Computed values

At the DFT (r2SCAN) level, V_Ti⁰ in Ti3GaC2 MAX phase (Wyckoff position 4f (1/3, 2/3, 0.13), Ti-rich conditions) shows a unrelaxed formation energy of 6.07 eV and a change of net moment of 0.0 μB.
At the r2SCAN+rVV10 level, Mg3NTe2 (I4/mmm, tetragonal) shows a volume of 21.9 Å³ per atom.
According to DFT (r2SCAN), Sr5Ir2Ga5 (C2/m, monoclinic) has an interband ε2 (0.5 eV) of 83, an interband ε2 (0.75 eV) of 43, an interband ε2 (1 eV) of 24, an interband ε2 (1.25 eV) of 20, an interband ε2 (1.5 eV) of 17 and an interband ε2 (2 eV) of 10.
At the r2SCAN shifted to the HSE06 gap+SOC level, ordered Cs0.5Rb0.5InI4 (R-3, rhombohedral) shows an onset of direct absorption at 1 per μm of 3.22 eV, a calculated onset above band gap of 0.04 eV, an onset of direct absorption at 10 per μm of 3.61 eV, a direct absorption at 589 nm of 0.00 per μm and an efficiency of an ideal solar cell 0.5 μm thick by direct absorption of 2.7 %.